With r²SCAN+rVV10 with HSE06 band edges, we obtain for the Ti_{Al} defect in dialuminum triselenide (Al2Se3) (Cc) (4a site (0.03, 0.25, 0.5), most favorable growth conditions for the defect) a defect formation energy of the +1 charge state for EF at the valence band edge of 0.10 eV, a defect formation energy of the 0 charge state for EF at the valence band edge of 1.18 eV, a defect formation energy of the -1 charge state for EF at the valence band edge of 3.35 eV, a defect formation energy of the -2 charge state for EF at the valence band edge of 6.37 eV and a defect formation energy of the -3 charge state for EF at the valence band edge of 9.60 eV.
With r²SCAN+rVV10, we obtain for Ge2WSe7 (P2) a volume per atom of 27.6 Å³ per atom.
Calculations on the Nb_{Si} defect in ordered CdSiAs0.5P1.5 (C2) (at the allowed chemical potentials that minimize its formation energy) with r²SCAN with HSE06 band edges yield a defect formation energy at mid-gap of 2.22 eV.
With r²SCAN0, we obtain for La3Au3SbP2H3 (R3) a calculated direct band gap of 1.685 eV.
With HSE06, we obtain for orthorhombic calcium titanium trioxide (Pnma) a calculated minimum direct energy gap of 3.94 eV. When it is measured, the smallest direct gap is 3.5 eV (orthorhombic perovskite, Gamma-Gamma, approximate).
With r2SCAN, we obtain for CrPt4PdP (P4/mmm) a volume per atom of 15.0 Å³ per atom.
With r²SCAN+rVV10, we obtain for amorphous Ge0.31Si0.38Se0.31 (remark: a learned potential made the glass) a density of 3.97 g/cm3.
Calculations on Fe on Mg's site in BaMgF4 (Cmc21) with r²SCAN with HSE06 band edges yield a (0/1-) defect level above the top of the valence band of 8.12 eV, a (0/1-) defect level below the bottom of the conduction band of 1.19 eV and a (1-/3-) defect level above the top of the valence band of 8.39 eV.
Calculations on YAu on CdSe(000-1) with r2SCAN yield an interfacial energy of -1.25 J/m2.
Calculations on I4/mmm SnF4(001) on P-4m2 Si3Ge(110) [diamond structure (100)] with r²SCAN+rVV10 yield a smallest cross-interface atomic separation of 1.58 Å and a dipole potential step across the interface of 2.91 eV.
Calculations on Ti8Si (I4/mmm) with r2SCAN yield a density of 4.60 g/cm3, an energy relative to competing phases of 78 meV per atom, an atomization energy per atom of 4.83 eV atom⁻¹ and an electronic density of states at the Fermi level N(EF) of 1.28 per eV per atom.
Calculations on CaCoN (P42/mmc) (T = 600 K) with r2SCAN yield a median group velocity vg of the heat carriers in the most thermally resistive direction of 2.0 km/s and a median lifetime of phonons carrying heat along the worst-conducting direction of 8.0 ps.